compound  symmetry  theory  density of electronic states g(E) within roughly 0.2 eV on either side of the Fermi level [states/eV per atom]
AlGa2Ni4La  R-3m, No. 166  PBEsol+SOC  0.630